| Compound | Symmetry | Case | Functional | Remark | Result |
|---|---|---|---|---|---|
| molybdenum cobalt boride (Mo2CoB2) | Immm | biaxially strained by +1% in the (001) plane, cell otherwise fixed | DFT (PBEsol) | - | D(E) averaged from about 0.2 eV below to about 0.2 eV above EF 0.536 states/eV per atom; strain energy 4.876 meV atom⁻¹; mean in-plane stress σ∥ (positive = tensile) 7.608 GPa |
| hafnium titanium chromium silicide (Hf3TiCr2Si4) | Amm2 | under uniaxial strain of +2% in the [100] direction, other dimensions fixed | r2SCAN meta-GGA | - | D(E) averaged from about 0.2 eV below to about 0.2 eV above EF 0.494 states/eV per atom; strain energy 5.020 meV atom⁻¹; uniaxial stress (+ tensile, − compressive) 5.102 GPa |
| Pt2TaS2Se4 | P3m1 | at the lattice parameters of TaSn2S2Se4 | TASK | - | D(E) averaged from about 0.2 eV below to about 0.2 eV above EF 0.244 states/eV per atom |
| Sr-Au-Sn compound Sr3Au2Sn2 | C2/m | (001)-oriented surface, 7.6 Å slab | DFT (PBEsol) | - | D(E) averaged from about 0.2 eV below to about 0.2 eV above EF 0.963 states/eV per atom |
| Mg-Sn compound Mg5Sn2 | C2/m | at the lattice parameters of In5Sn2 | GAM | doubtful | D(E) averaged from about 0.2 eV below to about 0.2 eV above EF 0.451 states/eV per atom |
| Mo-Cu-Pt compound MoCuPt | I4mm | - | OFR2 | - | D(E) averaged from about 0.2 eV below to about 0.2 eV above EF 0.497 states/eV per atom; average electron speed at the Fermi level 4.976 10⁵ m/s |
| TaNb3AsBi3 | Pmm2 | [010] axis strained uniaxially by +2.4% | r²SCAN+SOC | - | D(E) averaged from about 0.2 eV below to about 0.2 eV above EF 0.276 states/eV per atom |
| Zr-V-Pb compound ZrVPb | I4/mmm | at the lattice parameters of ZrVSb | r2SCAN meta-GGA | - | D(E) averaged from about 0.2 eV below to about 0.2 eV above EF 0.641 states/eV per atom |
| Sc-Mo-Co compound Sc3MoCo4 | P4/mmm | - | DFT (PBEsol) | - | D(E) averaged from about 0.2 eV below to about 0.2 eV above EF 0.748 states/eV per atom; spin polarization ratio near the Fermi energy 24.46 %; largest single-site spin moment (m_max) 1.137 Bohr magnetons |
| Ti-V-Mo compound Ti2VMo2 | R-3m | (0001)-oriented surface, 18.0 Å slab | DFT (PBEsol) | - | D(E) averaged from about 0.2 eV below to about 0.2 eV above EF 1.230 states/eV per atom |
| CrAg5 | Cmmm | - | PBEsol+SOC | - | D(E) averaged from about 0.2 eV below to about 0.2 eV above EF 0.358 states/eV per atom; largest single-site spin moment (m_max) 3.720 Bohr magnetons; largest magnitude of the atomic orbital moment μL 0.028 Bohr magnetons |
| lutetium gold silicide (LuAuSi) | P6_3/mmc | - | WC | doubtful | D(E) averaged from about 0.2 eV below to about 0.2 eV above EF 0.353 states/eV per atom |
| Au-Ag-In compound Au6AgIn2 | P4_2/mnm | (100)-oriented surface, 13.3 Å slab | HSE06 hybrid DFT | - | D(E) averaged from about 0.2 eV below to about 0.2 eV above EF 0.295 states/eV per atom |
| strontium chromium oxide (SrCrO2) | P4/mmm | - | v2-sregTM | not the ground state | D(E) averaged from about 0.2 eV below to about 0.2 eV above EF 0.637 states/eV per atom; average electron speed at the Fermi level 2.373 10⁵ m/s; spin polarization ratio near the Fermi energy 72.22 %; largest single-site spin moment (m_max) 2.730 Bohr magnetons |
| Hf-Ni compound HfNi5 | Cmmm | (100)-plane biaxial strain: +3% | HSE06 hybrid DFT | - | D(E) averaged from about 0.2 eV below to about 0.2 eV above EF 0.469 states/eV per atom; strain energy 15.46 meV atom⁻¹; mean in-plane stress σ∥ (positive = tensile) 6.321 GPa |
| Rh-Ni compound Rh2Ni3 | Immm | (001)-oriented surface, 12.8 Å slab | SOGGA | - | D(E) averaged from about 0.2 eV below to about 0.2 eV above EF 1.843 states/eV per atom; spin polarization ratio near the Fermi energy -32.64 %; largest single-site spin moment (m_max) 0.768 Bohr magnetons |